formula, symmetry, case, theory, remark, result
LiUI4Br2, C2/m, -, r2SCAN+rVV10, -, NN Li–Br separation 2.68 Å; NN U–Br separation 2.70 Å; NN U–I separation 2.92 Å
C6H20CoN2O12, "P-1, triclinic", -, r2SCAN+U+rVV10, -, E_above_hull 42 meV atom⁻¹; density ρ 1.87 g cm⁻³
Zn2V3O8, "C2/m, monoclinic", temp. 300 K, r2SCAN+U, -, cubic force at classical thermal amplitudes (% of harmonic) 16; Γ_4ph as a percentage of Γ_total for heat-carrying phonons 10; coherences' conductivity κC as a percentage of total lattice thermal conductivity 14
KCuGa2Cl8, "P-3, trigonal", -, r2SCAN+SOC, -, valence-band spin splitting 0.00 meV; linear spin-splitting coefficient for holes 0.00 eV Å; conduction-band spin splitting 0.00 meV; CB spin-splitting coefficient α 0.00 eV Å
NaFe4Sb12, Im-3, -, r²SCAN, -, EFG Vzz (Na) 0.00 ×10²¹ V/m²; EFG Vzz (Fe) 5.57 ×10²¹ V/m²; ηQ(Fe) 0.00; EFG Vzz (Sb) -18.3 ×10²¹ V/m²; ηQ(Sb) 0.52; Sb quadrupolar coupling magnitude 240 MHz
Ta6VW, "Cmmm, orthorhombic", -, r²SCAN, -, average QTAIM charge of Ta 0.10 e; average QTAIM charge of V 0.48 e; average QTAIM charge of W -1.06 e
LiCu2Zn2, "Cmcm, orthorhombic", -, r²SCAN, -, cell volume per atom 12.4 Å³ per atom
BaHgBr4, I41/a, -, r2SCAN+rVV10, -, hole effective mass mh* in the (001) plane 2.2 m_e; hole effective mass along the c axis 10 m_e
Co9AgCu2, "P-1, triclinic", "P-1 configuration, 50% heteroatomic pairs", r²SCAN, doubtful: it includes the strain energy of another functional's geometry, ΔEf 0.18 eV per atom
CoI3, R-3, "sheet, 1 layer", GGA-PBEsol, -, hole eff. mass (directional harmonic avg.) 5.799 m_e
Cd14GeTe16, "Pmm2, orthorhombic", -, "r2SCAN, of the electrons alone, at long wavelengths", -, refractive index 2.853; linear birefringence 0.064
CsBaNbO4, "P2_1/m, monoclinic", -, HSE06, -, theoretical smallest direct gap 5.96 eV; theoretical electronic band gap Eg with SOC included 5.92 eV
LiAlMo2O8, "P-1, triclinic", -, r2SCAN shifted to the HSE06 gap, -, direct absorption onset at α = 1 μm⁻¹ 5.23 eV; theoretical excess of the optical onset over the energy gap 0.08 eV; direct absorption onset at α = 10 μm⁻¹ 5.33 eV; α at 589 nm (direct transitions only) 0.00 per μm; theoretical maximum power conversion efficiency of a 0.5 μm thick solar cell from direct absorption 0.0 %
FeSb3(PO4)6, "R3, rhombohedral", -, r2SCAN+U, -, spontaneous magnetization 0.13 T
Co2UN2, "C2/c, monoclinic", -, r²SCAN, -, cell volume per atom 12.4 Å³ per atom
SrPaS3, Pnma, -, HSE06, -, theoretical smallest direct gap 1.75 eV